Simulation summary

Formula & Symmetry & Functional & Plasma energy [eV] & rms Fermi velocity ⟨v_F²⟩^(1/2) [×10⁵ m/s] & Product of resistivity and mean free path [×10⁻¹⁶ Ω m²] \\
\hline
MgPtCu4 & F-43m & DFT-r2SCAN & 5.78 & 6.88 & 10.6 \\